DFT results

## FeCoPt2 in Pmm2
r2SCAN+SOC results
MAE: 0.15 meV per magnetic atom
magnetic hardness parameter κ: 0.81
theoretical maximum energy product: 336 kJ/m³
spin magnetization μ₀M: 1.30 T

## AlSb (100) [F-43m] grown on GaSb (100) [F-43m], coincidence cell 2
r2SCAN+rVV10 results
min. cross-interface atomic distance: 2.65 Å

## BiIn3Te2 in I4/mmm
DFT (r2SCAN) results
median phonon energy weighted by contribution to the resistivity at 77 K: 8.2 meV

## Co2WSi3 in P-4m2, tetragonal
PET-OMat-S (machine-learned potential) results
bulk modulus K: 199 GPa

## CaCu2O3 in Pmmn, orthorhombic
PBEsol+U results
remark: without LO-TO splitting
highest optical phonon frequency at Γ: 620 cm-1

## Ag8Cr3O12I2 in P63/m, hexagonal
DFT (r2SCAN) results
main component V_zz of the EFG tensor at Cr: 1.45 ×10²¹ V/m²
EFG asymmetry parameter η at the Cr site: 0.21
absolute value of the nuclear quadrupole coupling constant of chromium: 5.24 MHz
position of the highest-frequency peak in the chromium NQR spectrum: 2.64 MHz
main component V_zz of the EFG tensor at I: -13.4 ×10²¹ V/m²
EFG asymmetry parameter η at the I site: 0.00

## Ti4ZnGeN2 in P-6m2, hexagonal
DFT (r2SCAN) results
interband part of Im ε(ω) at a photon energy of 3 eV: 12
interband part of Im ε(ω) at a photon energy of 5 eV: 9.5

## MgGe2VO6 in R-3, rhombohedral, start: HSE06
spin-polarised G0W0@HSE06 (with r2SCAN+U's spin-orbit coupling added) results
HSE06+G0W0 band gap with spin-orbit coupling: 3.25 eV
conduction-band-edge exchange splitting ΔE_ex (G₀W₀/HSE06 + SOC): 0.00 eV
offset of the lowest unoccupied d level above the conduction band edge from HSE06-based G₀W₀ including spin-orbit coupling: 1.90 eV

## Ag2InAlSe4 in I-4
r2SCAN+SOC results
SOC-corrected r2SCAN band gap: 1.03 eV

## Y2ZrPt2 in P4/mbm, tetragonal
DFT (r2SCAN) results
average volume per atom: 22.7 Å3/atom

## Ta5Ga3 in I4/mcm, tetragonal, neutral vacancy on the Ta sublattice, Wyck. 4b, frac. coords. 0 0.5 0.25, Ta-rich environment
DFT (r2SCAN) results
unrelaxed E_form: 2.87 eV
total moment difference (final − initial): 0.0 Bohr magnetons

## Tc2C in P63/mmc, hexagonal
DFT (r2SCAN) results
density of electronic states at ε_F: 0.33 per eV per atom

## orthorhombic SnS in Pnma, orthorhombic
DFT-LDA results
calculated lowest direct bandgap: 0.60 eV
expt.: smallest direct gap = 1.3 eV (orthorhombic, bulk)

## TaV2SiC4 in P3m1, trigonal
PET-OMat-S (machine-learned potential) results
remark: without LO-TO splitting
highest optical phonon frequency at Γ: 729 cm-1

## InTaO4 in Pnc2, orthorhombic, T = 600 K
DFT (r2SCAN) results
wavenumber below which vibrational modes carry 50% of the heat current: 64 cm-1
wavenumber below which vibrational modes carry 90% of the heat current: 191 cm-1

## Hf3Zr2Bi2 in C2/m, monoclinic
DFT (r2SCAN) results
main component V_zz of the EFG tensor at Zr: 6.31 ×10²¹ V/m²
EFG asymmetry parameter η at the Zr site: 0.49
absolute value of the nuclear quadrupole coupling constant of zirconium: 26.9 MHz
position of the highest-frequency peak in the zirconium NQR spectrum: 7.72 MHz
main component V_zz of the EFG tensor at Bi: 22.1 ×10²¹ V/m²
EFG asymmetry parameter η at the Bi site: 0.52